LDA run on GaBN2 (space group No. 115) (remark: doubtful: the cell and its end members may not have kept one structure) finished: excess enthalpy over a mechanical mixture of F-43m BN and F-43m GaN = 357.7 meV atom⁻¹